Computed values

With r2SCAN, we obtain for Rh2AgSn (Fm-3m) an interband imaginary permittivity ε″ at 0.5 eV of 16, an interband imaginary permittivity ε″ at 0.75 eV of 21, an interband imaginary permittivity ε″ at 1 eV of 28, an interband imaginary permittivity ε″ at 1.25 eV of 29, an interband imaginary permittivity ε″ at 1.5 eV of 26 and an interband imaginary permittivity ε″ at 2 eV of 17.
With r2SCAN, we obtain for Sr2Rh2As (C2/c) a theoretical energy band gap of 0.00 eV.
With r2SCAN, we obtain for LuIrSn (P-62m) a V_zz at the Lu nucleus of 8.39 ×10²¹ V/m², a quadrupole asymmetry parameter for lutetium of 0.15, an unsigned quadrupole coupling constant (QCC) of Lu of 708 MHz, a max. NQR freq. (Lu) of 151 MHz, a V_zz at the Sn nucleus of 6.82 ×10²¹ V/m² and a quadrupole asymmetry parameter for tin of 0.63.
With r2SCAN, we obtain for tetragonal Ru₅Zr₂MgB₂ (#127) a CIELAB lightness L* of 74, a color coordinate a* of 2, a CIELAB b* of -2 and a chroma (C*_ab) of 3.
With r²SCAN+U, we obtain for monoclinic SnCrKO₄ (#6) a d_NN(Cr–O) of 2.01 Å, a d_NN(Sn–O) of 2.05 Å and a d_NN(K–O) of 2.73 Å.
Calculations on Li(Ca) in orthorhombic MgCaBaAsP (#36) (in the growth that favours it most) with r²SCAN+rVV10 with HSE06 band edges yield an E_form (E_F at midgap) of 0.67 eV.
Calculations on hexagonal Nd(0001)/tetragonal CaZnF₄(112) with r²SCAN+rVV10 yield a shortest interatomic distance across the interface of 2.44 Å and an interfacial dipole shift of 0.277 eV.
Calculations on rhombohedral Au₉Ag₂Ca (#166) with r2SCAN yield a product of resistivity and electron mean free path along the least favourable axis of 17.5 ×10⁻¹⁶ Ω m².